r2SCAN predicts that ZrO2 (C2/m) has a conventional cell volume of 356.4 Å³ and a number of formula units Z of 8.
PBEsol predicts that beta-LiAl (Fd-3m) has a unit cell volume of 252.5 Å³, a number of formula units Z of 8 and a volume per atom of 15.78 Å³.
r²SCAN+rVV10 gives monoclinic CuMg₂InSe₄ (Cm) a unit-cell volume (16 atoms) of 402.1 Å³.
SevenNet-0 (machine-learned potential) predicts that monoclinic RbAgHgSe₂ (C2/m) (remark: doubtful: it relaxed to a cell whose proportions differ from the given one's by over 8%) has a cell volume of 654.6 Å³ and a number of atoms in the cell of 20.
PET-OMAD-S (machine-learned potential) gives hexagonal YZnGa (P6₃/mmc) a unit cell volume of 116.7 Å³ and a number of atoms in the cell of 6.
LAK predicts that defect chalcopyrite ZnGa₂Se₄ (I4̄) has a cell volume V (14 atoms) of 354.6 Å³.
PBE predicts that trigonal TiZr₂N₃ (P3̄m1) has a unit-cell volume (6 atoms) of 67.76 Å³.
PBEsol predicts that rhombohedral BaCu₂Zn (R3̄m) has a unit-cell volume (hexagonal axes) of 258.4 Å³ and a number of atoms in the cell of 12.
r²SCAN+rVV10 predicts that monoclinic Sn₆PoSe₅ (C2/m) has a unit cell volume (24 atoms) of 670.6 Å³.
PBEsol predicts that monoclinic YBi₂Cu₃O₆ (C2/m) has a conventional cell volume of 391.7 Å³, a number of atoms in the cell of 24 and a volume per atom of 16.32 Å³.
r2SCAN predicts that rhombohedral Mg₃NbN₃F (R3m) has a cell volume (hexagonal axes) of 262.3 Å³ and a number of atoms in the cell of 24.
r2SCAN predicts that cubic SrCu₆O₈ (Fm3̄m) has a volume of the conventional unit cell of 799.2 Å³, a number of atoms in the cell of 60 and a volume per atom of 13.32 Å³.